DFT results

Q: What does ensemble Monte Carlo (on r2SCAN's valleys corrected by HSE06) give for BeInAlS$_4$ (I$\bar{4}$) (bands: hse06, direction: fastest, kelvin: 300, field: 100, length: 50)?
A: The electron peak velocity v$_{peak}$ is 1.47 10⁷ cm/s, the field E at which electron v$_d$ reaches 90% of v$_{max}$ is 110 kV/cm, the percentage fall in electron velocity from its maximum on doubling the field is 17 %, the electron drift velocity at 100 kV/cm is 1.27 10⁷ cm/s, the average electron energy at 100 kV/cm is 0.086 eV and the electron v$_{avg}$ from x = 0 to 50 nm under an applied field of 100 kV/cm is 1.21 10⁷ cm/s.